Simulation summary

When Ga5AlP4As2 (#8) is calculated with HSE, the cell volume is 509.4 Å³ and the number of atoms in the cell is 24.

We ran r²SCAN on BaLaGe2 (#63) and found that its cell volume (16 atoms) is 484.0 Å³ and its volume per atom is 30.25 Å³.

When Al2CS (#122) is calculated with GGA-PBEsol, the cell volume is 243.0 Å³ and the number of atoms in the cell is 16.

When Al2SeF4 (#12) is calculated with r²SCAN+rVV10, the cell volume (Z = 4) is 442.7 Å³.

We ran r²SCAN on Hf3Zn5 (#166) and found that its cell volume (hexagonal axes) is 1194 Å³ and its number of formula units Z is 9.

When cubic SrCl2 is calculated with r²SCAN, the cell volume is 342.0 Å³ and the number of formula units Z is 4.

We ran GGA-PBEsol on Pt2SSeTe2 (P3m1) and found that its cell volume is 125.9 Å³, its number of formula units Z is 1 and its volume per atom is 20.99 Å³.

When SrCaZrFeO6 (#216) is calculated with GGA-PBE, the cell volume is 490.7 Å³, the number of atoms in the cell is 40 and the volume per atom is 12.27 Å³.

We ran r²SCAN+rVV10 on Ag2PdHg2Cl8 (C2/m) and found that its cell volume (26 atoms) is 649.0 Å³.

We ran r²SCAN on Am6TeO12 (#148) and found that its cell volume (hexagonal axes, Z = 3) is 847.6 Å³ and its volume per atom is 14.87 Å³.

When KN3 (#166) is calculated with PET-OMat-S (machine-learned potential), the cell volume (hexagonal axes) is 255.5 Å³, the number of formula units Z is 3 and the volume per atom is 21.30 Å³.

When Mo3SSe4Te (#8) is calculated with GFN1-xTB (tight binding) (remark: doubtful: it relaxed to a cell whose proportions differ from the given one's by over 8%), the cell volume is 353.3 Å³ and the number of atoms in the cell is 18.

We ran r²SCAN on MoPt2Al4 (#166) and found that its cell volume (hexagonal axes) is 327.3 Å³ and its number of formula units Z is 3.

When LaOBr (#129) is calculated with r²SCAN, the cell volume (Z = 2) is 131.3 Å³.

When BeZnS2 (#122) is calculated with SevenNet-l3i5 (machine-learned potential), the cell volume (16 atoms) is 273.2 Å³.

When FeCoSb4 (#12) is calculated with GGA-PBE, the cell volume (24 atoms) is 492.0 Å³.